Computed values

At the r²SCAN with HSE06 band edges level, the Cu interstitial (Cu_i) in Hf2(CN2)N2 (space group #164) shows a ZPL position for hole capture by a center of charge -1 of 2.18 eV, a reorganization energy for hole capture by the q = -1 defect of 0.87 eV, a PL peak position for radiative hole capture by the -1 charge state of 1.31 eV and a spectral width of the emission at T = 300 K (h⁺ capture, initial q = -1) of 0.64 eV.

According to r²SCAN with HSE06 band edges, F on the O site (FO) in GaO (gallium(II) oxide) (space group #92) (remark: further charges may be stable) has a ZPL position for hole capture by a center of charge -1 of 2.59 eV, a reorganization energy for hole capture by the q = -1 defect of 0.95 eV, a ⟨ħω⟩ (h⁺ capture, initial q = -1) of 39 meV, a lower-bound estimate of the Huang–Rhys parameter S for hole trapping in charge state -1 of 24.5, a classical NMP hole-capture barrier (initial charge state -1) of 0.70 eV and a PL peak position for radiative hole capture by the -1 charge state of 1.63 eV.

According to r²SCAN+rVV10 with HSE06 band edges, a Te-on-Zn antisite defect (TeZn) in Mg2ZnTe3 (space group #9) has a ZPL position for hole capture by a center of charge -1 of 1.73 eV, a reorganization energy for hole capture by the q = -1 defect of 0.90 eV, a ⟨ħω⟩ (h⁺ capture, initial q = -1) of 11 meV, a lower-bound estimate of the Huang–Rhys parameter S for hole trapping in charge state -1 of 81.1, a classical NMP hole-capture barrier (initial charge state -1) of 0.20 eV and a PL peak position for radiative hole capture by the -1 charge state of 0.84 eV.

At the r²SCAN+rVV10 with HSE06 band edges level, Cr on Te's site in Tl2TeO3 (space group P21/c) shows a zero-phonon line for electron capture in charge state +2 of 1.82 eV, a relaxation energy E_rel (electron capture, initial charge +2) of 0.94 eV, an average phonon energy for electron capture in charge state +2 of 65 meV, a classical ΔEb for nonradiative electron capture at charge +2 of 0.21 eV, a photoluminescence peak energy for radiative recombination of a conduction-band electron with the defect in charge state +2 of 0.88 eV and an emission bandwidth at 300 K for electron capture by a center of charge +2 of 0.63 eV.